{"compound": "AuRbI3", "space_group": "C2/m", "method": "r2SCAN+rVV10", "energy separation between the two highest valence bands [eV]": 0.26}
{"compound": "Ag2ZnAl3", "space_group": "P4/mmm", "method": "DFT-r2SCAN", "imaginary part of the interband dielectric function at 3 eV": 11, "imaginary part of the interband dielectric function at 5 eV": 2.3}
{"compound": "CeIrGe", "space_group": "Pnma", "method": "DFT-r2SCAN", "m(Ce) [μB]": 0.61, "m(Ge) [μB]": 0.04}
{"compound": "α-iron(III) oxide-hydroxide", "system": "(100) surface plane, O-terminated, with H beneath", "method": "r2SCAN+U", "Δz of surface O (positive away from the slab center) [Å]": 0.06}
{"compound": "PaRb2Te3O12", "space_group": "R-3m", "method": "DFT-r2SCAN", "Bader volume averaged over Rb sites [Å3]": 30.2, "Bader volume averaged over Pa sites [Å3]": 15.8, "Bader volume averaged over Te sites [Å3]": 9.1, "Bader volume averaged over O sites [Å3]": 16.0}
{"compound": "Zn6Ti5Hf", "space_group": "Immm", "method": "DFT-r2SCAN", "Bader volume averaged over Hf sites [Å3]": 16.2, "Bader volume averaged over Ti sites [Å3]": 12.2, "Bader volume averaged over Zn sites [Å3]": 18.5}
{"compound": "Lu3ScO6", "space_group": "R-3", "system": "Cr on Sc's site, site 3a at 0 0 0, in the growth that favours it most", "method": "r2SCAN with HSE06 band edges", "remark": "Its formation energy is below zero at every Fermi level, so either the crystal takes up this defect in bulk, or a competing phase that would limit it isn't listed", "E_f(q = +3, EF = E_VBM) [eV]": -3.29, "E_f(q = +2, EF = E_VBM) [eV]": -3.07, "E_f(q = +1, EF = E_VBM) [eV]": -2.16, "E_f(q = 0, EF = E_VBM) [eV]": -0.22, "E_f(q = -1, EF = E_VBM) [eV]": 5.40}
{"compound": "Ag3NiLa2", "space_group": "Pmm2", "method": "DFT-r2SCAN", "cell volume per atom [Å3/atom]": 23.6}